PBE gives ThSn3N (space group R-3m) a magnetic moment per formula unit of 0.00 μB.

LDA (VWN) predicts that VHfS₄ (space group P-3m1, #164) (remark: another spin order may be lower) has a magnetic moment per formula unit of 0.98 μB.

r²SCAN gives Al₂NiCo (space group P4/mmm, #123) a magnetic moment per formula unit of 0.7 μB.

r2SCAN+rVV10 gives La₆Si₄I₅ (space group Amm2, #38) a magnetic moment per formula unit of 0.00 μB.

r2SCAN+rVV10 predicts that Sn₃CaAs₄ (space group R-3m, #166) has a magnetic moment per formula unit of 0.00 μB.

r²SCAN gives Ag2Co2Te5Se (space group Pmmn) a magnetic moment per formula unit of 0.81 μB.

PBE predicts that Cu₁₀Ir₅Os₂Ta₃ (space group P4/mmm, #123) has a magnetic moment per formula unit of 0.00 μB.

r2SCAN+rVV10 gives LiZnBeAlO4 (space group I-4) a magnetic moment per formula unit of 0.00 μB.